DFT results

Compound  Space group  Theory  Unit cell volume [Å³]  Number of atoms in the cell
tetragonal RuPdGa2 intermetallic  P4/mmm  r²SCAN  55.62  4